First-principles data

DFT (r2SCAN) gives IrNiSe6 (P-1, #2) an energy above the convex hull of 65 meV per atom, an E_coh per atom of 3.59 eV atom⁻¹, a density of 6.53 g/cc and a heat of formation with spin-orbit effects included of -0.218 eV atom⁻¹.